compound, space group, functional, result
hexagonal U-Hg compound UHg2, P6/mmm, HISS, cell volume V 69.24 Å³; number of formula units Z 1
orthorhombic La2ZnNiS5 (lanthanum zinc nickel sulfide), Pbcm, r²SCAN+rVV10, cell volume V 1560 Å³; number of formula units Z 8
tetragonal Pb2Mg2SeTe3, P-4m2, PBEsol, cell volume V 295.1 Å³; number of atoms in the cell 8; volume per atom 36.89 Å³
6H-silicon carbide, P6_3mc, r²SCAN0, cell volume V 122.1 Å³; number of formula units Z 6
monoclinic CrMn2AsO7, Cm, PBE+U, cell volume V (22 atoms) 279.0 Å³; volume per atom 12.68 Å³
Be2RuH6, Fm-3m, r²SCAN, cell volume V 219.8 Å³; number of formula units Z 4
Ag2SiSTe2, Cmc21, r²SCAN, cell volume V (Z = 4) 644.8 Å³
monoclinic Sb3Te2S2, C2/m, r²SCAN+rVV10, cell volume V 414.1 Å³; number of atoms in the cell 14; volume per atom 29.58 Å³
monoclinic Al2Si2S5O, Cm, SevenNet-0 (machine-learned potential), cell volume V (20 atoms) 367.5 Å³
cubic tin(IV) sulfide, Fd-3m, HSE06, cell volume V 1129 Å³; number of formula units Z 16
rhombohedral silicon monotelluride, R3m, r²SCAN+rVV10, "cell volume V (hexagonal axes, Z = 3) 148.4 Å³"
trigonal Zn4Sn2SeTe5, P3m1, MACE-MPA-0 (machine-learned potential), cell volume V 311.2 Å³; number of formula units Z 1
rhombohedral ordered Ti0.5Zr0.5C, R-3m, HSE06, cell volume V (hexagonal axes) 137.4 Å³; number of atoms in the cell 12
hexagonal Pd-Ag compound PdAg, P-6m2, optB88-vdW, cell volume V (Z = 1) 32.61 Å³
Mn4Si, R-3m, r²SCAN, "cell volume V (hexagonal axes, Z = 3) 201.8 Å³; volume per atom 13.45 Å³"
hexagonal WMoS4 (tungsten molybdenum sulfide), P-6m2, rev-vdW-DF2, cell volume V 107.7 Å³; number of formula units Z 1
monoclinic Li2Mn2C12O12·2H2O, P2_1/c, r²SCAN, cell volume V 749.4 Å³; number of formula units Z 2
rhombohedral TiTaCN, R-3m, PET-OMAD-S (machine-learned potential), cell volume V (hexagonal axes) 245.3 Å³; number of formula units Z 6
rhombohedral Li2Mg3Mo5N10 (lithium magnesium molybdenum nitride), R3m, r²SCAN, cell volume V (hexagonal axes) 577.2 Å³; number of formula units Z 3
spinel MnFe2O4, Fd-3m, r²SCAN+U, cell volume V 621.0 Å³; number of atoms in the cell 56
quartz (silicon dioxide), P3_121, BKS (force field), cell volume V 114.4 Å³; number of formula units Z 3; volume per atom 12.71 Å³
monoclinic zinc diarsenide, -, r²SCAN, cell volume V (24 atoms) 558.5 Å³
orthorhombic Ni-Rh-Pb compound NiRhPb3, Pnma, r²SCAN, cell volume V 440.0 Å³; number of formula units Z 4; volume per atom 22.00 Å³
cubic Co2PdGe (cobalt palladium germanide), Fm-3m, SevenNet-l3i5 (machine-learned potential), cell volume V (Z = 4) 204.2 Å³; volume per atom 12.76 Å³
zincblende aluminium phosphide, -, r²SCAN, cell volume V 164.7 Å³; number of atoms in the cell 8
orthorhombic NaThCuS3 (sodium thorium copper sulfide), Cmcm, SevenNet-0 (machine-learned potential), cell volume V (Z = 4) 550.6 Å³
rhombohedral Li3YCl6 (lithium yttrium chloride), R3, r²SCAN+rVV10, "cell volume V (hexagonal axes, 30 atoms) 635.1 Å³"
Hf2Co, I4/mcm, PBEsol, cell volume V (Z = 4) 208.0 Å³; volume per atom 17.33 Å³
orthorhombic scandium digermanide, Cmcm, r²SCAN, cell volume V 220.5 Å³; number of atoms in the cell 12
YAuPb, P63/mmc, r²SCAN, cell volume V 147.9 Å³; number of formula units Z 2
monoclinic Pb4SSe2Te, P2/m, GFN1-xTB (tight binding), cell volume V 210.7 Å³; number of formula units Z 1
orthorhombic Sc-Ir-Al compound Sc2Ir2Al, Immm, PBEsol, cell volume V (Z = 2) 173.8 Å³